First-principles data

formula; space group; theory; result
AlC2KO6; No. 148; r2SCAN-L; unit cell volume (hexagonal axes, 30 atoms) 341.0 Å³
Be3Te5Zn2; No. 119; r2SCAN; "volume of the unit cell 498.9 Å³; number of formula units Z 2"
Ni3SrZn9; No. 12; r2SCAN; volume of the unit cell (26 atoms) 380.6 Å³
Mg3AuZn2; P4/mmm; r2SCAN; "unit cell volume 104.6 Å³; number of atoms in the cell 6"
Co3N; P6322; r2SCAN; "cell volume (Z = 2) 77.36 Å³; volume per atom 9.670 Å³"
LiOsWO6; Pbcn; r2SCAN; "cell volume 391.0 Å³; number of atoms in the cell 36; volume per atom 10.86 Å³"
rhombohedral B4C; -; MACE-MPA-0 (a learned potential that was trained on PBE), at its own relaxed structure and not DFT's; unit cell volume (hexagonal axes, 45 atoms) 333.9 Å³
Ga2O4SeTi; No. 57; r2SCAN+U+rVV10; "unit cell volume (32 atoms) 453.8 Å³; volume per atom 14.18 Å³"
RbSeTl; No. 11; r2SCAN+rVV10; unit cell volume (Z = 2) 219.6 Å³
A15 Fe; -; r2SCAN; "unit-cell volume 95.71 Å³; number of atoms in the cell 8"
AlNaTe2; No. 166; r2SCAN+D3(BJ); "conventional cell volume (hexagonal axes) 316.9 Å³; number of formula units Z 3; volume per atom 26.41 Å³"
Cl3MnNa; No. 148; PBEsol; "cell volume (hexagonal axes, 30 atoms) 681.5 Å³; volume per atom 22.72 Å³"
CaGeN2; R-3m; r2SCAN+rVV10; unit cell volume (hexagonal axes, Z = 3) 133.7 Å³
PdScY; No. 189; PBE; "conventional cell volume (Z = 3) 208.9 Å³; volume per atom 23.21 Å³"
GeRu2Si; No. 4; PET-MAD-S 1.6+D3(BJ) (machine-learned potential); "unit cell volume (8 atoms) 107.9 Å³; volume per atom 13.49 Å³"
F6K2PbZn; No. 225; PET-MAD-S 1.6+D3(BJ) (machine-learned potential); "cell volume V 672.0 Å³; number of atoms in the cell 40"
BaBr3Cs; No. 62; PET-OMat-S (machine-learned potential); cell volume V (Z = 4) 870.2 Å³
CuO6SbTi2; No. 2; r2SCAN+rVV10; cell volume (Z = 4) 467.6 Å³
CaGeMg; No. 216; PET-OMat-S (machine-learned potential); unit cell volume (Z = 4) 313.8 Å³
Cu2SSe3SiZn; No. 8; PBEsol; "conventional cell volume 318.0 Å³; number of atoms in the cell 16; volume per atom 19.88 Å³"
SiS2; C2/c; rev-vdW-DF2; "unit cell volume 288.7 Å³; number of atoms in the cell 12"
F2LiO2P; No. 12; r2SCAN; "cell volume V 358.3 Å³; number of atoms in the cell 24"
CaRh2As2; I4/mmm; r2SCAN; "cell volume 180.2 Å³; number of atoms in the cell 10"
HgNbO6V; No. 12; r2SCAN+D4; "unit cell volume 488.9 Å³; number of atoms in the cell 36; volume per atom 13.58 Å³"